{"compound": "tetragonal ZnAg₂SiTe₄", "space_group": "I-42m, #121", "method": "HSE06+D3", "cell volume (Z = 2) [Å³]": 456.2}